Computed values

monoclinic Co2Al9(101) on top of tetragonal ZrO2(101) by r²SCAN+rVV10 -> shortest interatomic distance across the interface 1.80 Å
CaMg2Zn6 (P6/mmm) by r²SCAN -> Fermi-level DOS projected onto Ca 3d orbitals (per eV per Ca atom) 0.52, Fermi-level DOS projected onto Zn 3d orbitals (per eV per Zn atom) 0.005
scandium sulfide (Sc2S3) (C2/m), uniaxial ε_[010] = -2.25%, ε_⊥ = 0 by r²SCAN -> total (electronic + ionic) dielectric constant 18.0
C26H18Mn4N20O10 (P-1) by r²SCAN+rVV10 -> ΔE_f -0.23 eV per atom
potassium strontium tin sulfide (K2SrSnS4) (I-42m) by PBEsol+D3 -> volume per atom 25.4 Å^3/atom
Mg2CdZn2S5 (I-4m2), at 300 K by r²SCAN -> 50% quantile of the κ_L-weighted phonon frequency distribution for a 100 nm grain size 73 1/cm, 90% quantile of the κ_L-weighted phonon frequency distribution for a 100 nm grain size 156 1/cm
intermetallic Sc2NiIn (P4/mmm) by r²SCAN -> plasma energy ħω_p 4.80 eV, rms band velocity at the Fermi level 5.69 ×10⁵ m/s, ρλ 12.4 ×10⁻¹⁶ Ω m², smallest principal plasma frequency 4.44 eV, largest intraband plasma frequency 4.97 eV, product of resistivity and electron mean free path along the most favourable axis 11.5 ×10⁻¹⁶ Ω m²
B2S2O9 (C2) by r²SCAN and r²SCAN+rVV10 -> high-frequency relative permittivity 2.59, ionic contribution to the dielectric constant 2.43, refr. index 1.61, refractive index anisotropy (Δn) 0.037, sub-bandgap reflectance 0.055, electronic polarizability α_e 11.2 Å³ per formula unit